compound	system	method	electron work function [eV]
(10-11)-oriented AlB2-type B₂Mg surface	8.5 Å film	r²SCAN	3.49